HSE06 predicts that a (1 0 0)-oriented surface of TaGeSb (No. 129) (d$_{slab}$ = 7.4 Å) has a work function of 4.45 eV.
r2SCAN gives a (11-20)-oriented surface of Pd$_3$Se$_2$ (No. 155) (terminated by 2 Se, with 2 Pd beneath) a work function of 5.47 eV.
r2SCAN predicts that a (1 0 0)-oriented surface of YMnSe$_3$ (No. 62) (Se-terminated, with Y beneath) has a work function of 5.58 eV.
r2SCAN predicts that the (10-11) surface of Zr5C3N2 (R-3m) (ending in half a plane of Zr over N, Zr and C) has a work function of 2.99 eV.